Computed values

At the r2SCAN+U level, Ca8Ni15SiO40 [Pm] shows a unit cell volume of 821.8 Å³ and a number of atoms in the cell of 64.
According to DFT (r2SCAN), intermetallic AgInSn [Ima2] has a unit cell volume (Z = 4) of 275.4 Å³ and a volume per atom of 22.95 Å³.
According to DFT (r2SCAN), actinium indium telluride (Ac2InTe) [P4/mmm] has a unit cell volume of 156.4 Å³ and a number of formula units Z of 1.
At the r2SCAN+D4 level, bismuth scandium sulfide (BiScS3) [P2_1/m] shows a unit cell volume of 241.2 Å³ and a number of atoms in the cell of 10.
According to DFT (r2SCAN), intermetallic HoNiGa2 [Cmcm] has a unit cell volume (16 atoms) of 268.3 Å³.
According to DFT-PBE, intermetallic PtGa4 [Fmmm] has a unit cell volume (20 atoms) of 388.4 Å³ and a volume per atom of 19.42 Å³.
According to r2SCAN+rVV10, BeB2H6 [Ibam] has a unit cell volume of 300.6 Å³ and a number of formula units Z of 4.
According to EAM (force field), Co3Ag3Cu [R3m] has a unit cell volume (hexagonal axes, Z = 3) of 295.2 Å³.